compound	symmetry	case	functional	result	experiment
Al2O3(010) surface	P2_1/c	12.0 Å film	HSE12s	calculated band gap 5.33 eV	bulk Al2O3 (phase not stated): band gap 8.8 eV
PtS2	R-3m	-	r²SCAN+rVV10 shifted to the HSE06 gap	calculated absorption threshold measured from the band-gap energy 0.26 eV; E_onset (direct absorption, α = 10/μm) 2.36 eV; absorption coefficient at 589 nm from direct transitions 3.3 per μm; limiting efficiency of a 0.5-micrometre-thick solar cell based on the direct absorption spectrum 18.7 %	-